Crystal  Symmetry  Method  Calculated band gap [eV]
KCuFeSe2  I-4m2  r²SCAN  0.19
δ-AlHO2  Pmn2_1, orthorhombic  r2SCAN+rVV10  6.98
N2SrZr  R-3m, rhombohedral  r2SCAN+rVV10  0.59
BaCdS2  Pnma  HSE06+D3  2.72